DFT results

With DFT (r2SCAN), we obtain for double perovskite LiLa2ReO6 a density of states effective mass for electrons of 6.5 mₑ, an effective density of states in the conduction band at 300 K of 4.1e+20 per cm³, an energy offset of the next same-spin conduction band of 0.00 eV, a hole effective mass mh* of 13 mₑ, a m*_DOS,h of 9.7 mₑ and a 300 K effective density of valence-band states NV of 7.6e+20 per cm³.
With DFT (r2SCAN), we obtain for the 151Eu Mössbauer spectrum of Eu(SO4)F [Pnma] a europium isomer shift referenced to EuF3 of 1.3 mm/s.